Calculated properties

Task: estimate the r2SCAN+rVV10 result for Bi₂Te₂S (R3m) (temp. 300 K).
Answer: median speed (heat carriers along the worst direction) 1.1 km/s and median lifetime (heat carriers along the worst direction) 79 ps

Q: What does r2SCAN+rVV10 give for SnGeSe2 (Pmc21) (at 600 K)?
A: The median speed (heat carriers along the best direction) is 1.3 km/s and the median lifetime (heat carriers along the best direction) is 3.5 ps.

Task: estimate the DFT-r2SCAN result for Rb2BiMoO4(PO4) (Ibca) (at 300 K).
Answer: median speed (heat carriers) 1.6 km/s

Task: estimate the DFT-r2SCAN result for BaVS₃ (Cc) (temp. 300 K).
Answer: median speed (heat carriers along the worst direction) 1.4 km/s and median lifetime (heat carriers along the worst direction) 6.7 ps

Q: What does r2SCAN+U give for Ca₃CoScO₆ (R3̄c) (temp. 600 K)?
A: The median speed (heat carriers along the best direction) is 3.3 km/s and the median lifetime (heat carriers along the best direction) is 1.6 ps.

Task: estimate the DFT-r2SCAN result for BaGeTeO₆ (P312) (temp. 600 K).
Answer: median speed (heat carriers along the worst direction) 1.9 km/s and median lifetime (heat carriers along the worst direction) 7.1 ps

Task: estimate the DFT-r2SCAN result for CaB₂C₂ (I4/mcm) (temp. 600 K).
Answer: median speed (heat carriers along the best direction) 6.3 km/s and median lifetime (heat carriers along the best direction) 1.5 ps

Q: What does r2SCAN+rVV10 give for LaInS₃ (P2₁/m) (temp. 300 K)?
A: The median speed (heat carriers along the worst direction) is 1.1 km/s and the median lifetime (heat carriers along the worst direction) is 13 ps.

Task: estimate the r2SCAN+rVV10 result for W₃MoSe₈ (P6̄m2) (temp. 300 K).
Answer: median speed (heat carriers along the best direction) 2.2 km/s and median lifetime (heat carriers along the best direction) 48 ps

Task: estimate the r2SCAN+rVV10 result for VTe (P4/nmm) (temp. 600 K).
Answer: median speed (heat carriers along the best direction) 1.5 km/s and median lifetime (heat carriers along the best direction) 9.4 ps

Q: What does r2SCAN+rVV10 give for α-V2O5 (Pmmn) (at 300 K)?
A: The median speed (heat carriers along the worst direction) is 2.0 km/s and the median lifetime (heat carriers along the worst direction) is 3.1 ps.

Task: estimate the r2SCAN+U result for gillespite-type SrCrSi₄O₁₀ (temp. 300 K).
Answer: median speed (heat carriers) 2.2 km/s